Computed values

Formula & Space group & Method & Result \\
\hline
potassium yttrium copper oxide (KYCu₂O₄) & P4/mmm, #123 & r²SCAN & energy offset ΔE to the next same-spin valence band 0.00 eV \\
sodium barium plutonium oxide (NaBa₃Pu₂O₉) & Cm, #8 & r²SCAN & energy offset ΔE to the next same-spin valence band 0.01 eV \\
CrBr2F2 & Cmmm & r2SCAN+U+rVV10 & energy offset ΔE to the next same-spin valence band 0.00 eV \\
Rb₂PuBr₄Cl₂ & C2/m, #12 & r2SCAN+rVV10 & energy offset ΔE to the next same-spin valence band 0.06 eV \\
CaFe3N3 & P21/m & r²SCAN & energy offset ΔE to the next same-spin valence band 0.01 eV \\
Cs₄UGe₈O₂₀ & P2₁/c, #14 & r2SCAN+U & energy offset ΔE to the next same-spin valence band 0.00 eV; E_VBM − E_VBM(opposite spin) 2.38 eV \\
silver zinc ruthenium fluoride (AgZnRuF₆) & P-31c, #163 & r²SCAN & energy offset ΔE to the next same-spin valence band 0.00 eV \\
KMgNpCl6 & P-31c & r2SCAN+rVV10 & energy offset ΔE to the next same-spin valence band 0.00 eV; E_VBM − E_VBM(opposite spin) 2.74 eV \\
calcium titanium tantalum oxide (Ca₂TiTaO₆) & P2₁/m, #11 & r2SCAN+U & energy offset ΔE to the next same-spin valence band 0.00 eV \\
BaNd2CoO5 & Immm & r2SCAN+U & energy offset ΔE to the next same-spin valence band 0.22 eV \\
thallium neptunium oxide (Tl₂NpO₄) & I4/mmm, #139 & r²SCAN & energy offset ΔE to the next same-spin valence band 0.08 eV \\
calcium cobalt vanadium oxide (CaCo₃V₄O₁₂) & P1, #1 & r2SCAN+U & energy offset ΔE to the next same-spin valence band 0.12 eV \\